Simulation summary

DFT-r2SCAN run on AlCrGe in Fdd2 finished: volume = 14.7 Å³/atom
DFT-r2SCAN run on MnTa in P4/nmm finished: volume = 15.8 Å³/atom